Computed values

formula & symmetry & system & method & remark & result \\
\hline
tetragonal Al5PdY & P4/mmm, No. 123 & using the YNiAl5 cell parameters & PBEsol & - & calculated electronic band gap 0.00 eV \\
monoclinic SrBi2O4(100)/trigonal Tm2O2S(01-11) & - & - & r2SCAN+rVV10 & - & work of interfacial separation 0.417 J/m2; d_min (film–substrate) 2.38 Å; interface dipole barrier -1.06 eV \\
orthorhombic MnSb2S4 & Pnma, No. 62 & - & r2SCAN & - & bandgap pressure coefficient α_P -30.4 meV/GPa; calculated bandgap volume deformation potential α_V 0.81 eV; calculated volume deformation potential of the minimum direct band gap 0.60 eV; d ln μ/d ln V of the magnetic moment μ 0.07; bulk modulus 26.7 GPa \\
monoclinic C6H6O2S & P2_1/c, No. 14 & - & r2SCAN+rVV10 & - & single-crystal elastic constant C46 -1.9 GPa \\
B2 iron rhodium & Pm-3m, No. 221 & - & PBEsol & - & current-weighted MFP at 300 K 67 nm; net majority-spin polarisation of the electric current 93 % \\
La4Ru3C5 & C2/m & - & r2SCAN & - & N(E_F) 0.44 per eV per atom \\
tetragonal YGdS2F2 & P4mm, No. 99 & - & HSE06 & - & calculated electronic band gap 2.25 eV \\
amorphous Ge13Se87 & - & - & r2SCAN with HSE06's shift & a learned potential made the glass & RI at 1550 nm 2.506 \\